formula; space group; system; functional; remark; result
RbYS2 (rubidium yttrium sulfide); R-3m, rhombohedral; N dopant on a S site; r²SCAN+rVV10 with HSE06 band edges; -; "zero-phonon line (ZPL) for electron capture at q = 0 2.33 eV; d_FC (electron capture, initial charge state 0) 0.81 eV; average vibrational quantum for electron capture by a centre of charge 0 28 meV; lower bound on the HR factor for electron capture at charge 0 28.6; classical energy barrier to non-radiative electron capture by the defect in charge state 0 0.71 eV; vertical emission energy for radiative electron capture by the 0 state 1.52 eV"
monoclinic ZrO2; P21/c, monoclinic; interstitial W; HSE06; further charges may be stable; "zero-phonon line (ZPL) for electron capture at q = +4 2.74 eV; vertical emission energy for radiative electron capture by the +4 state 1.64 eV"
BaGeSiS4; P21/m, monoclinic; Fe dopant on a Ge site; r²SCAN+rVV10 with HSE06 band edges; -; "zero-phonon line (ZPL) for electron capture at q = +1 2.46 eV; d_FC (electron capture, initial charge state +1) 0.47 eV; average vibrational quantum for electron capture by a centre of charge +1 34 meV; classical energy barrier to non-radiative electron capture by the defect in charge state +1 2.09 eV; vertical emission energy for radiative electron capture by the +1 state 1.99 eV; emission linewidth at room temperature for electron capture by the +1 charge state 0.39 eV"
wolframite-type GaTaO4; -; F dopant on an O site, site 4g at 0.23 0.11 0.92; r²SCAN with HSE06 band edges; -; "zero-phonon energy for hole capture at a centre of charge 0 4.32 eV; d_FC (hole capture, initial charge state 0) 1.12 eV; average phonon energy for hole capture in charge state 0 69 meV; lower bound on the HR factor for hole capture at charge 0 16.3; classical barrier for nonradiative hole capture in charge state 0 2.28 eV; PL peak position for radiative hole capture by the 0 charge state 3.20 eV"